Simulation summary

Cr₂NaO₄ [#62] was studied in DFT (r2SCAN), where its unit cell volume (28 atoms) equals 271.6 Å³.
Within optB88-vdW, PdV₂ [#69] is found to have a unit cell volume of 168.3 Å³, a number of atoms in the cell of 12 and a volume per atom of 14.02 Å³.
HgBe2Te3 [Imm2] was studied in r²SCAN+rVV10, where its unit cell volume (Z = 2) equals 309.7 Å³.
CrRhK₆F₁₂ [#166] was studied in DFT (PBE), where its unit cell volume (hexagonal axes, 60 atoms) equals 1064 Å³.
Rh₂MgCaN₂ [#123] was studied in DFT-LDA, where its unit cell volume (Z = 1) equals 82.62 Å³.
Within DFT (PBEsol), Pd3Pt [I4/mmm] is found to have a unit cell volume of 117.1 Å³ and a number of formula units Z of 2.
Within SevenNet-0+D3(BJ) (machine-learned potential), Ti₃HfY₄O₁₄ [#166] is found to have a unit cell volume (hexagonal axes) of 799.7 Å³ and a number of atoms in the cell of 66.
CdLi₂SiS₂Se₂ [#42] was studied in DFT (PBEsol), where its unit cell volume equals 696.2 Å³ and its number of formula units Z equals 4.
Within SevenNet-0 (machine-learned potential), TaIrCu [Imm2] is found to have a unit cell volume of 88.78 Å³, a number of formula units Z of 2 and a volume per atom of 14.80 Å³.
Within PET-MAD-S 1.6 (machine-learned potential), Nb2V2CN3 [P3m1] is found to have a unit cell volume of 78.97 Å³, a number of formula units Z of 1 and a volume per atom of 9.871 Å³.
Within r²SCAN+rVV10, C₉H₁₂N₂O₇S [#2] is found to have a unit cell volume (62 atoms) of 568.5 Å³ and a volume per atom of 9.170 Å³.
Within rMS-RPBEl, GaHgTiMg [#47] is found to have a unit cell volume (Z = 1) of 71.92 Å³ and a volume per atom of 17.98 Å³.
GaZn₄Zr₅ [#123] was studied in DFT (PBEsol), where its unit cell volume equals 178.5 Å³ and its number of atoms in the cell equals 10.
MoIr2Co [I4/mmm] was studied in SevenNet-0 (machine-learned potential), where its unit cell volume (8 atoms) equals 111.3 Å³.
Within DFT (r2SCAN), CuCrMg₁₄ [#38] is found to have a unit cell volume of 673.6 Å³, a number of formula units Z of 2 and a volume per atom of 21.05 Å³.
Within r²SCAN+rVV10, Cs2SiP2 [Ibam] is found to have a unit cell volume of 647.0 Å³, a number of formula units Z of 4 and a volume per atom of 32.35 Å³.
Within DFT (r2SCAN), CdGa4As4Se [R3m] is found to have a unit cell volume (hexagonal axes, 30 atoms) of 714.0 Å³ and a volume per atom of 23.80 Å³.
Within PET-MAD-S 1.6 (machine-learned potential), Al₂GaIn₂P₅ [#160] is found to have a unit cell volume (hexagonal axes) of 674.6 Å³ and a number of formula units Z of 3.
HfSn3S5Se3 [Pm] was studied in optB88-vdW, where its unit cell volume equals 296.4 Å³, its number of atoms in the cell equals 12 and its volume per atom equals 24.70 Å³.
OsOCl₂ [#71] was studied in r²SCAN+D3(BJ), where its unit cell volume equals 147.1 Å³ and its number of formula units Z equals 2.
Within DFT (r2SCAN), Pd₂PrSi₂ [#139] (remark: not the ground state; doubtful: the cell isn't fully relaxed) is found to have a unit cell volume of 178.5 Å³, a number of atoms in the cell of 10 and a volume per atom of 17.85 Å³.
Ca₄Sr₂As₃F₂ [#139] was studied in DFT (r2SCAN), where its unit cell volume equals 523.8 Å³ and its number of atoms in the cell equals 22.
Within r²SCAN+rVV10, C₆H₆I₂N₂O [#2] is found to have a unit cell volume (34 atoms) of 440.6 Å³.
Within DFT (PBEsol), AlInN₂ [#160] is found to have a unit cell volume (hexagonal axes) of 154.7 Å³, a number of formula units Z of 3 and a volume per atom of 12.89 Å³.
NaLiHgSiS4 [I-4] was studied in r²SCAN+rVV10, where its unit cell volume (Z = 2) equals 348.3 Å³.
TlDySe₂ [#166] was studied in PET-OMat-S (machine-learned potential), where its unit cell volume (hexagonal axes) equals 354.1 Å³, its number of formula units Z equals 3 and its volume per atom equals 29.51 Å³.
Within DFT (r2SCAN), Ru₄Ba₃O₁₆ [#81] is found to have a unit cell volume (Z = 1) of 399.1 Å³.
Within hybrid DFT (HSE06), BaS₂ (barium disulfide) [#15] is found to have a unit cell volume of 356.5 Å³ and a number of formula units Z of 4.
Within DFT (r2SCAN), NaBF₄ (sodium borofluoride) [#11] is found to have a unit cell volume (12 atoms) of 138.4 Å³ and a volume per atom of 11.53 Å³.
Within DFT (r2SCAN), CdB₂GeO₆ [#148] is found to have a unit cell volume (hexagonal axes, Z = 3) of 292.4 Å³.
SnNbHf [#139] was studied in hybrid DFT (HSE06), where its unit cell volume equals 248.9 Å³ and its number of formula units Z equals 4.
Within DFT (r2SCAN), ScCo2Pt [Fmmm] is found to have a unit cell volume (224 atoms) of 3282 Å³.